Simulation summary

brownmillerite Sr2Fe2O5 in Ima2 by r2SCAN -> Néel transition temperature 669 K, TMF 1020 K, Curie–Weiss temperature -1020 K, energy width of the spin-wave spectrum 117 meV, speed of the fastest magnons 40 km s⁻¹, smallest spin wave velocity 32 km s⁻¹; vs expt.: Néel temperature 700 K
La5Ir3In2 in I213 by r2SCAN -> volume-normalized absorption cross section of a small nanosphere in water (400–700 nm) 13 μm²/μm³, volume-normalized absorption cross section of a small nanosphere in water (700–1350 nm) 7.0 μm²/μm³
LaFe in Cmcm by PBEsol (remark: doubtful: it relaxed to a cell whose proportions differ from the given one's by over 8%; without LO-TO splitting) -> highest-frequency Γ mode without LO–TO splitting 253 cm^-1
Cu3SbSe4 in I-42m, substitutional lithium impurity at the copper site (Li_Cu) (site 1 of 2), 1 out of 12 by HSE06 -> DOS near EF (about ±0.4 eV) 0.096 states/eV per atom
Pt3Si4 in C2/m by r2SCAN -> mean net atomic charge of Pt from Bader analysis -1.53 e, mean net atomic charge of Si from Bader analysis 1.15 e
Sc3PdAu2In3 in P-62m by r2SCAN -> reflectance at 450 nm 46 %, reflectance at 550 nm 56 %, reflectance at 633 nm 57 %, reflectance at 650 nm 57 %
HfPtSi in P-62m by PBEsol (remark: without LO-TO splitting) -> highest-frequency Γ mode without LO–TO splitting 382 cm^-1
Sc2YAlN4 in Cm by PBEsol (remark: doubtful: the gap is so narrow that the bands may be inverted) -> hole effective mass (harmonic mean over directions) 0.472 m₀
WTaCu2 in P-6m2 by PBEsol (remark: doubtful: the cell is unstable against strain in DFT) -> single-crystal elastic constant C11 255.6 GPa, single-crystal elastic constant C12 285.1 GPa, single-crystal elastic constant C13 101.7 GPa, single-crystal elastic constant C33 350.3 GPa, single-crystal elastic constant C44 59.58 GPa
Nb3GaSi in Cmmm by r2SCAN -> ⟨ε2^inter⟩ (800–2500 nm) 38
Cu6Al in R-3 by r2SCAN -> magnitude of the Al quadrupole coupling constant 0.718 MHz, position of the highest-frequency peak in the aluminum NQR spectrum 0.215 MHz
Tl2ZrW3O12 in C2 by r2SCAN -> formation enthalpy -2.36 eV atom⁻¹
SrCu2(SeO3)2Cl2(100) in P21, outermost layer O, subsurface SrSeCl, from the bulk band edges by r2SCAN -> E_vac − E_CBM 5.52 eV
CdAlSbO in Cm by HSE06 -> DOS near EF (about ±0.4 eV) 0.117 states/eV per atom
Ba2MgScSe5 in Cmc21 by r²SCAN+rVV10 -> magnitude of the Sc quadrupole coupling constant 10.4 MHz, position of the highest-frequency peak in the scandium NQR spectrum 2.03 MHz
Ba4AgAu3 in Pmm2 by r2SCAN (remark: metallic, and in good metals electrons carry most of the heat) -> B/G 2.43, speed of sound (longitudinal) 2.50 km s⁻¹, transverse elastic wave velocity vt 1.29 km s⁻¹, average sound velocity 1.44 km s⁻¹, Debye temperature 132 K, minimal lattice thermal conductivity (k_min) 0.27 W/(m·K)
Sr-åkermanite (strontium magnesium disilicate) in P-421m, neutral silicon vacancy defect (Vac_Si), at the Si-rich extreme by r2SCAN -> E_f 12.65 eV
Pt15Zn4Sb in P4/mmm by r2SCAN -> resistivity–mean free path product along the worst axis 24.7 ×10⁻¹⁶ Ω m²
InAlAsSb in Pmmn, neutral aluminum-on-antimony antisite defect (Al_Sb), cell size N_atoms = 32 by HSE06 -> DOS near EF (about ±0.4 eV) 0.326 states/eV per atom
HgMn4Br8 in R-3m by r²SCAN+U+rVV10 -> Curie–Weiss temperature 9.2 K
BaCu8Mg2V6O26 in Pm by r2SCAN -> mean atomic volume 12.3 Å3/atom
CaLa2GeN in P4/mmm by HISS -> lowest zone-center optical phonon frequency (negative if imaginary) 76.05 cm^-1
Ga2GeO5 in Cmcm by r2SCAN -> rms vibrational amplitude of O in the a direction at 298 K 0.088 Å, root-mean-square displacement of oxygen atoms along b at 298 K 0.079 Å, square root of the c-axis mean-square displacement (MSD) of O at 298 K 0.087 Å
LiHg3 in P63/mmc by r2SCAN -> 11 component of the elastic stiffness tensor in Voigt notation 39.4 GPa, 12 component of the elastic stiffness tensor in Voigt notation 27.2 GPa, 13 component of the elastic stiffness tensor in Voigt notation 25.8 GPa, 33 component of the elastic stiffness tensor in Voigt notation 44.6 GPa, 44 component of the elastic stiffness tensor in Voigt notation 7.8 GPa